{"formula": "Fe9NbTi2", "sg": "R-3m, rhombohedral", "xc": "DFT-r2SCAN", "hull distance [meV/atom]": 83, "cohesive energy of the solid [eV atom⁻¹]": 4.85, "total density of states (TDOS) at EF [per eV per atom]": 0.56, "band-structure Sommerfeld coefficient γ_band [mJ/(mol K²)]": 15.7, "theoretical density [g/cm3]": 7.27}
{"formula": "Bi6PtPd2", "sg": "P-31m, trigonal", "xc": "r2SCAN+rVV10", "hull distance [meV/atom]": 68, "cohesive energy of the solid [eV atom⁻¹]": 3.54, "total density of states (TDOS) at EF [per eV per atom]": 0.48, "band-structure Sommerfeld coefficient γ_band [mJ/(mol K²)]": 10.26, "theoretical density [g/cm3]": 11.53, "ΔEf with SOC [eV atom⁻¹]": -0.128}
{"formula": "Ru3W", "sg": "I4/mmm, tetragonal", "xc": "DFT-r2SCAN", "hull distance [meV/atom]": 59, "cohesive energy of the solid [eV atom⁻¹]": 6.71, "total density of states (TDOS) at EF [per eV per atom]": 0.77, "band-structure Sommerfeld coefficient γ_band [mJ/(mol K²)]": 7.28, "theoretical density [g/cm3]": 14.35, "ΔEf with SOC [eV atom⁻¹]": 0.014}
{"formula": "ZrSn", "sg": "Pnma", "xc": "DFT-r2SCAN", "hull distance [meV/atom]": 88, "cohesive energy of the solid [eV atom⁻¹]": 4.98, "total density of states (TDOS) at EF [per eV per atom]": 0.20, "band-structure Sommerfeld coefficient γ_band [mJ/(mol K²)]": 0.96, "theoretical density [g/cm3]": 7.58, "ΔEf with SOC [eV atom⁻¹]": -0.511}